DFT results

* BaPtO3 in C2/m: DFT (PBEsol) formation energy -1.6 eV per atom
* CaNb$_2$O$_4$ in No. 57: HSE06 hybrid DFT formation energy -2.8 eV per atom
* La$_2$Pd$_5$Zn$_3$ in No. 72: r2SCAN meta-GGA formation energy -0.7 eV per atom
* BaAu$_3$Si in No. 129: r2SCAN+D3(BJ) (remark: doubtful: it includes the strain energy of another functional's geometry) formation energy -0.6 eV per atom
* Ca$_2$WTiO$_6$ in No. 12: r2SCAN meta-GGA formation energy -3.0 eV per atom
* Ti$_2$Ta$_3$Mo$_4$ in No. 164: r2SCAN meta-GGA formation energy -0.1 eV per atom
* V$_{0.5}$Al$_{1.5}$O$_3$ in No. 167, disordered solid solution: r2SCAN+U formation energy -3.1 eV per atom
* SrLaMnWO$_6$ in No. 82: r2SCAN+U formation energy -2.8 eV per atom
* NiCr(PO$_4$)$_2$ in No. 11: r2SCAN+U formation energy -2.1 eV per atom
* Ni3Bi2Se2 in C2/m: r2SCAN meta-GGA formation energy -0.2 eV per atom
* LiAg$_3$C$_4$N$_4$S$_4$ in No. 1: HSE06 hybrid DFT (remark: doubtful: it includes the strain energy of another functional's geometry) formation energy 0.1 eV per atom
* Sn$_2$Te$_5$ in No. 12: r2SCAN+rVV10 formation energy -0.1 eV per atom